First-principles data

Calculations on YAu2GaAl (P4/nmm) with r²SCAN yield an interband ε2 (0.5 eV) of 61, an interband ε2 (0.75 eV) of 32, an interband ε2 (1 eV) of 27, an interband ε2 (1.25 eV) of 25, an interband ε2 (1.5 eV) of 21 and an interband ε2 (2 eV) of 14.